Computed values

[PBEsol] Pd2Te (No. 194): volume of the conventional unit cell = 113.6 Å³, number of atoms in the cell = 6
[LDA] Cs2Pt3Te4 (No. 69): volume of the conventional unit cell = 1126 Å³, number of formula units Z = 4
[PBE+D3(BJ)] Zr2N2ClBr (Pmm2): unit cell volume = 122.9 Å³, number of formula units Z = 1
[PBEsol] CrAl3Ga (No. 166): unit cell volume (hexagonal axes) = 266.5 Å³, number of formula units Z = 3
[GFN1-xTB (tight binding)] ordered Ga0.75Al0.25P0.75As0.25 (No. 8): unit-cell volume (16 atoms) = 358.4 Å³
[r2SCAN] ZnHgS2 (No. 122): unit cell volume = 360.0 Å³, number of formula units Z = 4
[MACE-MPA-0 (machine-learned potential)] TaNb2W4Cr (No. 166): conventional cell volume (hexagonal axes) = 392.6 Å³, number of atoms in the cell = 24, volume per atom = 16.36 Å³
[rVV10] Rb2CaMgAs2 (No. 115): cell volume (6 atoms) = 189.7 Å³, volume per atom = 31.62 Å³
[r2SCAN] Li3SbS3Te (No. 160): volume of the unit cell (hexagonal axes) = 731.5 Å³, number of atoms in the cell = 24, volume per atom = 30.48 Å³
[PET-OMat-S (machine-learned potential)] MgPd4Pt4 (No. 139): volume of the unit cell (18 atoms) = 278.4 Å³, volume per atom = 15.46 Å³
[HISS] CaCo2As2 (No. 139): unit cell volume = 159.1 Å³, number of formula units Z = 2
[r2SCAN] CuMn10N8 (No. 12): unit-cell volume = 393.3 Å³, number of atoms in the cell = 38
[PBE] cubic Ti3Sb: volume of the unit cell = 142.2 Å³, number of formula units Z = 2
[r²SCAN+rVV10] Ba5(Se3)(HF2)2F6 (No. 1): volume of the unit cell (20 atoms) = 393.2 Å³
[PBE] MoTe2 (No. 205): volume of the unit cell (Z = 4) = 309.1 Å³
[PET-MAD-S 1.6 (machine-learned potential)] Au2Ga2Sn (No. 194): unit cell volume = 204.9 Å³, number of atoms in the cell = 10
[r²SCAN+U] CrW2O6 (No. 8): unit cell volume (36 atoms) = 397.1 Å³, volume per atom = 11.03 Å³
[r2SCAN] CaSiB (No. 187): cell volume V (Z = 1) = 47.61 Å³
[PBEsol] TiNbGe4 (No. 22): cell volume V = 388.8 Å³, number of atoms in the cell = 24, volume per atom = 16.20 Å³
[PET-OMat-S (machine-learned potential)] HgIn4P4Se (No. 160): unit cell volume (hexagonal axes) = 815.5 Å³, number of atoms in the cell = 30
[PET-OMAD-S (machine-learned potential)] Te2MoO9 (Cmmm): volume of the conventional unit cell (Z = 2) = 369.6 Å³
[r²SCAN+rVV10] Y2CuO2I3 (No. 11): volume of the unit cell (16 atoms) = 396.5 Å³
[MACE-MPA-0 (machine-learned potential)] Al6Sn5 (R-3c): conventional cell volume (hexagonal axes, Z = 6) = 1704 Å³, volume per atom = 25.82 Å³
[PBE] PtSi2 (No. 205): cell volume = 206.3 Å³, number of atoms in the cell = 12